Calculated properties

With r²SCAN, we obtain for MgCs2Se2 in Ibam a unit cell volume of 751.4 Å³ and a number of atoms in the cell of 20.
Calculations on Pd3Ni3GeSi2 in P-62m with OFR2 yield a unit cell volume of 114.0 Å³ and a number of atoms in the cell of 9.
With PET-OMat-S (machine-learned potential), we obtain for AlCu3Y2 in R-3m a unit cell volume (hexagonal axes, Z = 3) of 319.9 Å³.
Calculations on TaTiC2 in P4/mmm with PBEsol yield a unit cell volume (Z = 1) of 41.93 Å³.
Calculations on Sc3BSe6 in C2/m with r2SCAN+rVV10 yield a unit cell volume of 965.6 Å³, a number of formula units Z of 4 and a volume per atom of 24.14 Å³.
With GFN1-xTB (tight binding), we obtain for Ga3AlPAs3 in Pmm2 a unit cell volume of 184.5 Å³ and a number of atoms in the cell of 8.
Calculations on TiCaSiO5 in C2/c with PBE yield a unit cell volume (Z = 4) of 379.2 Å³.
Calculations on Fe2P2O7 in C2/m with PET-OMat-S (machine-learned potential) (remark: doubtful: it relaxed to a cell whose proportions differ from the given one's by over 8%) yield a unit cell volume of 252.8 Å³ and a number of formula units Z of 2.
With LDA, we obtain for SnHfGe2O8 in Cmmm a unit cell volume of 254.9 Å³ and a number of atoms in the cell of 24.
Calculations on K2CrMoN4 in P1 with r²SCAN yield a unit cell volume of 132.9 Å³ and a number of formula units Z of 1.
Calculations on NbTaCN in Cm with PET-OMAD-S (machine-learned potential) yield a unit cell volume of 87.66 Å³ and a number of formula units Z of 2.
With PBEsol, we obtain for LaCoNiAs2 in I-4m2 a unit cell volume (Z = 2) of 166.5 Å³ and a volume per atom of 16.65 Å³.
Calculations on KNO2 in P21/c with PBEsol yield a unit cell volume of 287.8 Å³ and a number of formula units Z of 4.
With r²SCAN, we obtain for Nb2CS MAX phase in P63/mmc a unit cell volume (Z = 2) of 110.5 Å³.
With r2SCAN+rVV10, we obtain for perovskite InBiO3 in Pna21 a unit cell volume (Z = 4) of 278.6 Å³.
With PET-OMAD-S (machine-learned potential), we obtain for Ta4NbW in C2/m a unit cell volume (12 atoms) of 207.5 Å³ and a volume per atom of 17.29 Å³.
Calculations on IrCoSi2 in P21 with LDA yield a unit cell volume of 94.40 Å³ and a number of formula units Z of 2.
Calculations on Sc16PoTe8S15 in Cmm2 with HSEsol yield a unit cell volume of 1970 Å³ and a number of atoms in the cell of 80.
Calculations on anatase (TiO2) with SCAN yield a unit cell volume of 137.0 Å³ and a number of formula units Z of 4.
Calculations on FeAsS in Fdd2 with r²SCAN yield a unit cell volume (Z = 16) of 684.5 Å³ and a volume per atom of 14.26 Å³.
With r2SCAN+D3(BJ), we obtain for W3NbS7Se in P3m1 a unit cell volume of 222.5 Å³ and a number of formula units Z of 1.
Calculations on PaBa2TlO6 in P21/c with r²SCAN yield a unit cell volume of 333.0 Å³ and a number of formula units Z of 2.
Calculations on Zr3O in P-31c with PBEsol yield a unit cell volume (16 atoms) of 280.1 Å³.
Calculations on In2Zn3O6 in R3m with r²SCAN yield a unit cell volume (hexagonal axes, 33 atoms) of 419.8 Å³.